{"formula": "ordered BeSiP1.5As0.5", "sg": "C2, no. 5", "xc": "DFT (LDA)", "unit-cell volume (16 atoms) [Å³]": 268.1, "volume per atom [Å³]": 16.76}
{"formula": "HfVFe", "sg": "Imma, no. 74", "xc": "r²SCAN+rVV10", "unit-cell volume (Z = 4) [Å³]": 181.0}
{"formula": "Ag2ZnPbS4", "sg": "I-4, no. 82", "xc": "hybrid DFT (HSE06)", "unit-cell volume (16 atoms) [Å³]": 383.4}
{"formula": "SnGe2Si9", "sg": "Cm, no. 8", "xc": "DFT-PBEsol", "unit-cell volume (24 atoms) [Å³]": 515.6, "volume per atom [Å³]": 21.48}
{"formula": "SrRuCdH6", "sg": "R3m", "xc": "r²SCAN+D3(BJ)+SOC", "unit-cell volume (hexagonal axes) [Å³]": 291.3, "number of atoms in the cell": 27}
{"formula": "MgZnSe2", "sg": "P4/mmm, no. 123", "xc": "optB88-vdW", "unit-cell volume [Å³]": 82.17, "number of formula units Z": 1}
{"formula": "RuTeSe", "sg": "P2_1/c, no. 14", "xc": "DFT (r2SCAN)", "unit-cell volume (12 atoms) [Å³]": 248.8}
{"formula": "Hg5ZnSe2Te4", "sg": "P3m1, no. 156", "xc": "DFT (r2SCAN)", "unit-cell volume (12 atoms) [Å³]": 388.2}
{"formula": "CaMnTe2O8", "sg": "C2/m", "xc": "optB88-vdW", "unit-cell volume [Å³]": 338.3, "number of formula units Z": 2}
{"formula": "ScTiCuAl4Si", "sg": "Pmm2", "xc": "DFT (r2SCAN)", "unit-cell volume [Å³]": 122.3, "number of atoms in the cell": 8}
{"formula": "Li2SrSiS4", "sg": "I-42m, no. 121", "xc": "r²SCANh", "unit-cell volume (16 atoms) [Å³]": 327.2, "volume per atom [Å³]": 20.45}
{"formula": "hexagonal WO3", "sg": "P6/mmm, no. 191", "xc": "DFT (r2SCAN)", "unit-cell volume [Å³]": 179.2, "number of atoms in the cell": 12}
{"formula": "Pb4TeS2Se", "sg": "Pmmm, no. 47", "xc": "SevenNet-0 (machine-learned potential)", "unit-cell volume [Å³]": 239.7, "number of formula units Z": 1}
{"formula": "Sc6Pd4CuAg", "sg": "I4/mmm, no. 139", "xc": "DFT-PBEsol", "unit-cell volume (Z = 2) [Å³]": 423.6}
{"formula": "Na3FeN2", "sg": "P42/mnm", "xc": "DFT (r2SCAN)", "unit-cell volume [Å³]": 201.5, "number of formula units Z": 2}
{"formula": "HfGeO4", "sg": "I-4m2, no. 119", "xc": "SevenNet-0 (machine-learned potential)", "unit-cell volume [Å³]": 151.9, "number of atoms in the cell": 12, "volume per atom [Å³]": 12.66}
{"formula": "KInSe2", "sg": "C2/c, no. 15", "xc": "HSE06+D3", "remark": "it relaxed far from the starting structure", "unit-cell volume (64 atoms) [Å³]": 1898}
{"formula": "TaHfN2", "sg": "P3m1, no. 156", "xc": "DFT (r2SCAN)", "unit-cell volume [Å³]": 166.0, "number of formula units Z": 3}
{"formula": "Y2PaRu2", "sg": "Fdd2, no. 43", "xc": "DFT (r2SCAN)", "unit-cell volume (Z = 8) [Å³]": 916.8}
{"formula": "NaGaS2", "sg": "I-42d, no. 122", "xc": "DFT-PBEsol", "unit-cell volume [Å³]": 359.8, "number of formula units Z": 4, "volume per atom [Å³]": 22.49}
{"formula": "Y2HfAs3", "sg": "P-3m1", "xc": "BEEF-vdW", "unit-cell volume (6 atoms) [Å³]": 137.7, "volume per atom [Å³]": 22.94}
{"formula": "HfTiO4", "sg": "I41/amd", "xc": "MACE-MPA-0 (machine-learned potential)", "unit-cell volume (24 atoms) [Å³]": 244.0, "volume per atom [Å³]": 10.17}
{"formula": "face-centered cubic Pt", "xc": "rev-vdW-DF2", "unit-cell volume (4 atoms) [Å³]": 61.60}
{"formula": "Ag2AlGaSe4", "sg": "I-4, no. 82", "xc": "PET-MAD-S 1.6 (machine-learned potential)", "unit-cell volume [Å³]": 395.7, "number of formula units Z": 2, "volume per atom [Å³]": 24.73}